RaSeS2 [P-421m] / r2SCAN+rVV10 / average volume per atom: 27.1 Å³/atom
NbMo$_{3}$V$_{8}$ [P-4m2] / LDA / calculated E$_{gap}$: 0.00 eV
Sc$_{3}$AuZn$_{2}$ [P-3m1] / r2SCAN / Sc 3d orbital occupancy per atom: 2.1 / occupied Sc 3d band centre relative to E$_{F}$: -1.88 eV / Au 5d orbital occupancy per atom: 9.5 / occupied Au 5d band centre relative to E$_{F}$: -5.31 eV / Zn 3d orbital occupancy per atom: 9.9 / occupied Zn 3d band centre relative to E$_{F}$: -7.34 eV
Cr$_{8}$GaGe$_{3}$C$_{4}$ [P6$_{3}$/mmc] / r2SCAN (remark: the magnetic order is undecided) / highest magnetic moment on any atom: 2.14 μ_B / saturation magnetization: 0.00 T / magnitude of the spin polarization at the Fermi level: 0.00 % / magnetic energy difference ΔE = E$_{other}$ − E$_{FM}$ (lowest-energy other order): -44 meV per magnetic atom
CaSn$_{5}$Te$_{6}$ [C2/m] / r2SCAN+rVV10 / electron effective mass along an axis tilted 8 degrees from [10−1]: 0.13 mₑ / electron effective mass along b: 0.29 mₑ / electron effective mass along an axis tilted 8 degrees from [101]: 0.30 mₑ
Pd$_{2}$AsSe [P2$_{1}$/c] / r2SCAN / Drude plasma energy ħΩ_p: 2.91 eV / square root of the mean-square Fermi velocity: 3.59 ×10⁵ m/s / ρ$_{0λ}$ product: 22.4 ×10⁻¹⁶ Ω m² / minimum unscreened plasma frequency: 2.30 eV / max. plasma freq.: 3.69 eV / ρ × λ (best axis): 14.6 ×10⁻¹⁶ Ω m²
BaRh3Sn2 [P6/mmm] / r2SCAN / shear modulus of elasticity: 61.2 GPa / Young's modulus E: 156 GPa / Poisson ratio: 0.27 / theoretical density: 8.98 g/cm³ / bulk modulus B: 109 GPa / universal anisotropy: 0.21
ScW4O12 [C2/m] / r2SCAN+U / average QTAIM atomic volume of Sc: 8.6 Å3 / average QTAIM atomic volume of W: 9.5 Å3 / average QTAIM atomic volume of O: 13.5 Å3
ordered Mg$_{0.2}$Hg$_{0.8}$Se [I-4m2] / GW (G₀W₀@HSE06) / calculated E$_{g}$^dir: 0.56 eV / QP weight at the VBM: 0.72 / quasiparticle weight at the conduction band minimum: 0.75
ThRh$_{2}$ [P6$_{3}$/mmc] / PBEsol + SOC / bulk resistivity at room temperature: 65.0 uOhm cm
olivine-type Mg$_{2}$SiS$_{4}$, point defect S$_\text{Si}$ / HSE06 / ε(2+/0) − E$_{v}$: 1.38 eV / E$_{c}$ − ε(2+/0): 2.65 eV / ε(0/1-) − E$_{v}$: 2.41 eV / E$_{c}$ − ε(0/1-): 1.62 eV / ε(1-/2-) − E$_{v}$: 2.45 eV / E$_{c}$ − ε(1-/2-): 1.57 eV
K$_{2}$LiReO$_{4}$ [I-4] / r2SCAN / heat of formation: -1.87 eV per atom